Simulation summary

r2SCAN+rVV10 with HSE06 band edges predicts that titanium disilicide (021) [Cmcm] deposited on pyrochlore lanthanum zirconate (110) (remark: this method failed a lab check: a barrier's change between two metals on one substrate) has an electron injection barrier of 1.68 eV and a hole injection barrier of 3.86 eV.
HSE predicts that Mn3PdF8 (R-3) has an average volume per atom of 12.2 Å³ per atom.
r2SCAN+rVV10 predicts that RhIrBi6 (P-1) has a density of states at the Fermi level with spin-orbit coupling of 0.46 per eV per atom.
r²SCAN gives Li6AuSn (R-3m) a R at λ = 450 nm of 46 %, a R at λ = 550 nm of 62 %, a R at λ = 633 nm of 66 % and a R at λ = 650 nm of 65 %.
r2SCAN+rVV10 gives ZrB12 (Fm-3m) a rigidity modulus of 219 GPa and a Young's modulus of 504 GPa.
r²SCAN gives ScSnS3 (C2/m) an E_f of -1.29 eV per atom.
r2SCAN+SOC predicts that NbNi14Sn (P4/mmm) has a MAE per unit volume of 0.052 MJ/m³, a magnetocrystalline anisotropy (MCA) of 0.015 meV per magnetic atom and a total spin magnetisation (μ₀M_spin) of 0.39 T.
r2SCAN+rVV10 predicts that ZnICl (Cmmm) has a Zn–Cl nearest-neighbor distance of 2.30 angstrom and a Zn–I nearest-neighbor distance of 2.59 angstrom.
r²SCAN gives Ta3AlN (Cmcm) a mean interband ε″ (800–2500 nm) of 32.
r2SCAN+rVV10 gives Cr3Pt5 (Cmmm) an average volume per atom of 14.6 Å³ per atom.
HSE predicts that Li2Cd3O4 (R-3m) has a calculated electronic band gap of 1.94 eV.
r²SCAN gives Sc2PTe (R-3m) a bare Drude plasma energy of 3.72 eV, a minimum principal-axis bare plasma energy ħω_p,min of 2.17 eV, an energy of the lowest-lying plasmon of 17.25 eV, an interband absorption onset energy of 0.35 eV, a fraction of incident sunlight absorbed by an opaque specimen of 61 % and a daylight transmission at 10 nm thickness of 44 %.
rVV10 predicts that a Nb substitutional on Ti (Nb_{Ti}) (next to 8 Ti and 4 Zn) in Ti4AuZn (P4/mmm) (1/16 substitution) has a N(E) within ~0.4 eV of E_F of 0.853 states/eV per atom.
r2SCAN+rVV10 gives LaAmBr4 (C2/c) a main component V_zz of the EFG tensor at La of -8.94 ×10²¹ V/m², a La quadrupolar asymmetry parameter η_Q of 0.50, an unsigned quadrupole coupling constant (QCC) of La of 44.5 MHz and a highest NQR transition frequency for La of 9.29 MHz.
GGA-PBEsol gives LaPdCuZn (R3m) (-3.6% biaxial strain in (11-20), no Poisson relaxation) (remark: doubtful: two programs disagree under PBEsol) a strain-induced change in total energy of 31.14 meV/atom.
HSE06+SOC gives ZrTi2Ni2Pd2As4 (Pm) an intrinsic conductivity per unit relaxation time (σ/τ) along the best-conducting principal axis at room temperature of 26 ×10¹⁸ per Ω m s, an intrinsic conductivity per unit relaxation time (σ/τ) along the best-conducting principal axis at T = 600 K of 30 ×10¹⁸ per Ω m s, an intrinsic conductivity per unit relaxation time (σ/τ) along the best-conducting principal axis at T = 900 K of 37 ×10¹⁸ per Ω m s, a second-largest principal value of intrinsic σ/τ at room temperature of 16 ×10¹⁸ per Ω m s, a second-largest principal value of intrinsic σ/τ at 600 K of 19 ×10¹⁸ per Ω m s and a second-largest principal value of intrinsic σ/τ at 900 K of 23 ×10¹⁸ per Ω m s.